TbCs₃F₆ in Fm3̄m / GGA-PBEsol / cell volume V (Z = 4) 973.7 Å³
Al₂BiLaO₆ in P4₂/mcm / MACE-MPA-0 (machine-learned potential) / unit-cell volume (Z = 2) 223.5 Å³ / volume per atom 11.17 Å³
Fe₅Li₂Si₅O₁₆ in P1 / r²SCAN+U / unit cell volume (28 atoms) 355.3 Å³ / volume per atom 12.69 Å³
Cu₂Ga in I4/mmm / GGA-PBEsol / volume of the conventional unit cell 74.53 Å³ / number of formula units Z 2 / volume per atom 12.42 Å³
ZnV₄Ge₂Si in I4/mcm / r²SCAN / volume of the unit cell 441.9 Å³ / number of atoms in the cell 32 / volume per atom 13.81 Å³
SnGe₃Si₆ in R3m / DFT-LDA / conventional cell volume (hexagonal axes, 30 atoms) 642.0 Å³
Co₃Fe₄Mn₁₃B₁₉ in P1 / r²SCAN / unit-cell volume 324.9 Å³ / number of formula units Z 1
Ta2NbSi6 in C222 / r²SCAN / cell volume V (18 atoms) 260.2 Å³
MnSn2 in I4/mmm / PET-OMat-S (machine-learned potential) (remark: not the ground state) / unit-cell volume (6 atoms) 134.4 Å³
SOD-MgO / SevenNet-l3i5 (machine-learned potential) / cell volume V 179.6 Å³ / number of atoms in the cell 12
AlGaSbAs in R3m / GGA-PBEsol / cell volume V (hexagonal axes) 307.9 Å³ / number of atoms in the cell 12
GaB₃N₃As in Cm / PBE+D3(BJ) / unit-cell volume (16 atoms) 192.1 Å³ / volume per atom 12.00 Å³
Al₅PAs₄ in R3m / r²SCAN / unit cell volume (hexagonal axes) 671.9 Å³ / number of atoms in the cell 30
MgLiRbF₄ in P4/mmm / GGA-PBEsol / conventional cell volume (7 atoms) 104.1 Å³
ZnCaSrS₃ in C2/c / MACE-MPA-0+D3(BJ) (machine-learned potential) / cell volume 524.0 Å³ / number of formula units Z 4 / volume per atom 21.83 Å³
LiNd2FeO6 in R-3 / r²SCAN+U / volume of the conventional unit cell (hexagonal axes) 327.9 Å³ / number of atoms in the cell 30
InHfMg₂ in P4/mmm / HSE / volume of the conventional unit cell (4 atoms) 84.57 Å³
cubic perovskite NbCaO₃ in Pm3̄m / r²SCAN / volume of the conventional unit cell (5 atoms) 63.88 Å³
Na4Zr5O12 in P-3m1 / r²SCAN / unit cell volume 299.7 Å³ / number of formula units Z 1
Sc4In3N7 in R-3m / PET-OMAD-S (machine-learned potential) / unit-cell volume (hexagonal axes) 493.3 Å³ / number of atoms in the cell 42
HfSi₃C₄ in P3m1 / SevenNet-l3i5 (machine-learned potential) / volume of the unit cell (8 atoms) 94.99 Å³
NiHf₆Te₂ in P6̄2m / r²SCAN / volume of the conventional unit cell (Z = 1) 183.6 Å³
LiNa₃S₄ in C222 / optB88-vdW / conventional cell volume 428.1 Å³ / number of formula units Z 2 / volume per atom 26.75 Å³
Th₆GeSi₂ in I4/mcm / r²SCAN / unit cell volume (36 atoms) 990.4 Å³ / volume per atom 27.51 Å³
H₂CdSnO₄ in Pm / MACE-MPA-0 (machine-learned potential) / cell volume V 84.79 Å³ / number of atoms in the cell 8
β-CdAg₂I₄ in I4̄2m / r²SCAN+rVV10 / unit cell volume 512.8 Å³ / number of formula units Z 2
CuEr₂Ge₆ in Amm2 / r²SCAN / volume of the unit cell 342.2 Å³ / number of formula units Z 2
Ge₃₄Sb₅ in P1̄ / r²SCAN+rVV10 / unit cell volume (78 atoms) 1881 Å³
MgTi2Sn in P4/mmm / r²SCAN / unit cell volume 76.40 Å³ / number of formula units Z 1
Zn₂PbSSe₂ in P3̄m1 / r²SCAN+rVV10 / unit cell volume 124.2 Å³ / number of atoms in the cell 6
Al₆NbCo in C2/m / PET-OMat-S (machine-learned potential) / cell volume V (Z = 2) 240.2 Å³
Nb₅TaN₆ in P6̄2m / rev-vdW-DF2 / volume of the unit cell 127.6 Å³ / number of atoms in the cell 12